{"compound": "Al3Cu2", "space_group": "P-3m1", "method": "r²SCAN", "imaginary part of the dielectric constant due to interband transitions at 0.5 eV": 9.0, "imaginary part of the dielectric constant due to interband transitions at 0.75 eV": 13, "imaginary part of the dielectric constant due to interband transitions at 1 eV": 31, "imaginary part of the dielectric constant due to interband transitions at 1.25 eV": 29, "imaginary part of the dielectric constant due to interband transitions at 1.5 eV": 32, "imaginary part of the dielectric constant due to interband transitions at 2 eV": 25}
{"compound": "Bi3Sn3La2", "space_group": "Pmmm", "method": "r2SCAN+rVV10", "lanthanum 5d occupation number per atom": 2.2, "occupied La 5d band centre relative to EF [eV]": -2.86, "lanthanum 4f occupation number per atom": 0.2, "occupied La 4f band centre relative to EF [eV]": -1.11, "tin 5s occupation number per atom": 1.6, "occupied Sn 5s band centre relative to EF [eV]": -6.94}
{"compound": "amorphous Ga19Te81", "method": "r2SCAN+rVV10", "remark": "a learned potential made the glass", "mass per unit volume [g/cm³]": 5.483, "elastic modulus (E) [GPa]": 20.478, "average number of nearest neighbors per atom": 2.702, "bond length averaged over all bonds [Å]": 2.730, "formation energy [eV atom⁻¹]": -0.078}
{"compound": "Ti2KF7", "space_group": "I4/mmm", "method": "r2SCAN+U", "bulk elastic modulus [GPa]": 54}
{"compound": "SrMgCoF6", "space_group": "P-31c", "method": "r2SCAN+U", "μ0M [T]": 0.28}
{"compound": "RbSO2Br", "space_group": "Pmmn", "method": "r2SCAN+rVV10 shifted to the HSE06 gap", "long-wavelength limit of the optical refractive index n∞": 1.96, "optical permittivity ε_opt": 3.83, "index of refraction n for 589 nm light": 2.24, "long-wavelength refractive-index anisotropy": 0.660, "Δn(589 nm)": 1.225, "energy at which direct absorption first reaches 1 per micrometre [eV]": 2.71}
{"compound": "Cd2Mg2TeSe3", "space_group": "C2", "method": "DD-RSH-CAM with spin-orbit coupling", "calculated band gap [eV]": 2.84}
{"compound": "Hf3O3N2", "space_group": "Cm", "system": "Ce on Hf's site, site 2a at 0.06 0 0.69, in the growth that favours it most", "method": "r2SCAN with HSE06 band edges", "ΔEf(q = -3) with the Fermi energy at the VBM [eV]": 13.32, "ΔEf(q = -4) with the Fermi energy at the VBM [eV]": 17.79}
{"compound": "Ag2SiTeSe2", "space_group": "Cmc21", "method": "SevenNet-0+D3(BJ) (machine-learned potential)", "remark": "doubtful: it relaxed to a cell whose proportions differ from the given one's by over 8%", "VRH shear modulus G [GPa]": 8.06, "Hill Young's modulus EH [GPa]": 22.67, "ω_max(Γ) of the simulation cell [1/cm]": 453.4, "Poisson's ratio (Voigt–Reuss–Hill average)": 0.407, "isotropic aggregate VP [km s⁻¹]": 2.985, "isotropic aggregate VS [km s⁻¹]": 1.184}
{"compound": "PuCe2O4Se", "space_group": "P4/mmm", "method": "r2SCAN+U", "modulus of the Ce atomic spin moment with SO coupling [Bohr magnetons]": 0.84, "modulus of the Pu atomic spin moment with SO coupling [Bohr magnetons]": 3.65}
{"compound": "IrPtZnGa", "space_group": "F-43m", "method": "r²SCAN", "atomic volume [Å3/atom]": 14.0}
{"compound": "WSeS", "space_group": "P-3m1", "method": "r2SCAN+rVV10", "thermal pressure slope ∂Pth/∂T along a at 300 K [MPa/K]": 1.8, "b-axis thermal pressure coefficient at 300 K [MPa/K]": 1.8, "thermal pressure coefficient along the c axis at 300 K [MPa/K]": 0.58}
{"compound": "Ag2O3", "space_group": "Fdd2", "method": "r²SCAN", "Debye velocity vD [km s⁻¹]": 2.57, "maximum speed of sound in any direction [km s⁻¹]": 5.37, "minimum sound velocity over all directions [km s⁻¹]": 1.76, "polycrystalline specific acoustic impedance ρv_L [MRayl]": 32.0, "amorphous limit of the lattice thermal conductivity at 300 K from the Cahill model [W/(m K)]": 0.87}
{"compound": "MgSrB2O5", "space_group": "P21/c", "system": "hole-type charge carriers", "method": "r2SCAN with spin–orbit coupling", "remark": "The holes are so heavy that they may hop rather than move in bands, which the calculation assumes", "Seebeck coefficient at 600 K and a carrier concentration of 1e+18 cm⁻³ [uV/K]": 788, "Seebeck coefficient at 600 K and a carrier concentration of 1e+19 cm⁻³ [uV/K]": 590, "Seebeck coefficient at 600 K and a carrier concentration of 1e+20 cm⁻³ [uV/K]": 392, "Seebeck coefficient at 600 K and a carrier concentration of 1e+21 cm⁻³ [uV/K]": 197}
{"compound": "Fe3CoNi", "system": "(11-20) film, about 7 Å thick, with Mn for the outermost Fe", "method": "r²SCAN", "total magnetic moment per atom [μ_B/atom]": 2.48}
{"compound": "GeCO4", "space_group": "I-4", "method": "SevenNet-l3i5 (machine-learned potential)", "remark": "without LO-TO splitting", "highest optical phonon frequency at Γ [1/cm]": 944}